Calculations on Cs5SbS4F2 in Amm2 with r2SCAN+rVV10 yield an energy separation ΔE to the next valence band of 0.03 eV. With DFT-PBEsol, we obtain for Mg3GeO in Pm-3m a minimum optical phonon frequency ω_min at the Γ point (imaginary modes negative) of 155.2 cm⁻¹. Calculations on Sn4Ni15Mg in P4/mmm with DFT-r2SCAN yield a spin contribution to the total magnetic moment with SOC of 2.34 μB per formula unit. Calculations on Al2VTi3N2 in P3m1 with DFT-HSE06 yield a density of electronic states g(E) within roughly 0.2 eV on either side of the Fermi level of 0.389 states/eV per atom. With DFT-r2SCAN, we obtain for V7S8 in P-1 (at 600 K) a phonon thermal conductivity along the a axis of 3.8 W/(m K), a lattice contribution to the b-axis thermal conductivity of 3.7 W/(m K) and a lattice thermal conductivity along the c axis of 4.8 W/(m K). With DFT-r2SCAN, we obtain for W2Ag3Na3O6F6 in R-3 an electron effective mass for density of states calculations of 2.4 m0, an effective density of states in the conduction band at 300 K of 9.5e+19 cm^-3, a CB1–CB2 separation of 0.33 eV, an effective mass of a hole (m*_h) of 6.6 m0, a valence band DOS mass of 14 m0 and an effective density of states in the valence band at 300 K of 1.3e+21 cm^-3. With DFT-r2SCAN, we obtain for HfPd2Au6 in C2/m an elastic constant C46 of -1.9 GPa. Calculations on ZnHg2Te3 in Cc with HSE06 + SOC yield an undoped electrical conductivity over relaxation time at 300 K of 0.00070 ×10¹⁸ per Ω m s, an undoped electrical conductivity over relaxation time at 600 K of 0.069 ×10¹⁸ per Ω m s and an undoped electrical conductivity over relaxation time at 900 K of 0.38 ×10¹⁸ per Ω m s. With DFT-r2SCAN, we obtain for SrAl2Cm2O7 in I4/mmm an absolute value of the nuclear quadrupole coupling constant of aluminum of 4.96 MHz and a highest-frequency Al NQR line of 1.49 MHz. Calculations on ZrTi5N4 in C2/m with DFT-r2SCAN yield a width of the energy range where the principal components of Re ε differ in sign of 0.00 eV and a mean ε2 over 800–2500 nm (interband only, no Drude term) of 37. Calculations on Ag2HgSnS4 in Pmn21 with r2SCAN + SOC (remark: The undoped crystal's own electrons and holes change the coefficient by 10 μV/K or more up to 10¹⁹ per cm³ at 600 K and up to 10¹⁹ at 900 K, and the second set's often at heavier doping and lower temperature too. Those values, of which some even have their sign reversed, hang on the gap, and on giving electrons and holes the same relaxation time. r2SCAN usually makes a gap too narrow. HSE06 gives these bands a gap of 1.04 eV) yield a thermopower of the undoped material at 300 K assuming DOS-proportional scattering of -614 uV/K, a thermopower of the undoped material at 600 K assuming DOS-proportional scattering of -297 uV/K and a thermopower of the undoped material at 900 K assuming DOS-proportional scattering of -192 uV/K. With DFT-r2SCAN, we obtain for SnAu2Pd2 in Imma a reflectance (λ = 450 nm) of 49 %, a reflectance (λ = 550 nm) of 55 %, a reflectance (λ = 633 nm) of 59 % and a reflectance (λ = 650 nm) of 60 %. With r2SCAN+rVV10, we obtain for Sr2IBrF2 in P4mm a volume per atom of 24 A^3/atom. With DFT-r2SCAN, we obtain for RhMnGe in Ima2 a principal plasma energy ratio ħω_p,mid/ħω_p,max of 0.71, a solar absorptivity of a planar surface of 47 %, a visible light transmittance of a film 10 nm thick of 25 %, a −ε_1/ε_2 at 633 nm of 0.00, a reflectance R at λ = 633 nm of 50 % and a ΔR between polarizations at 633 nm of 2 points. With DFT-r2SCAN, we obtain for the (001) surface of ZrSiSe in P4/nmm (remark: on (001), next to Se and Zr) an E_a(H2(g) dissociative adsorption, r2SCAN) of 2.12 eV, a TS energy for H2 bond scission calculated with the r2SCAN meta-GGA of 2.12 eV and a DFT-r2SCAN energy of side-by-side H2 dissociation products of 1.86 eV. With DFT-HSE06, we obtain for an I-for-Te substitution in antifluorite potassium telluride a (0/1+) CTL above the VBM of 2.85 eV and a (0/1+) CTL below the CBM of 0.14 eV.